Calculated properties

We ran r2SCAN+rVV10 on hexagonal KTaO2 in #187 and found that its cell volume V is 49.52 Å³ and its number of atoms in the cell is 4.

We ran PET-OMat-S (machine-learned potential) on FeCo6Ni5 in P3m1 and found that its volume of the unit cell (12 atoms) is 130.3 Å³.

We ran r2SCAN+rVV10 on La5RhBi2 in Pnma and found that its unit cell volume (32 atoms) is 1021 Å³ and its volume per atom is 31.92 Å³.

We ran r2SCAN on orthorhombic Sc2SiS in #63 and found that its conventional cell volume is 286.6 Å³ and its number of formula units Z is 4.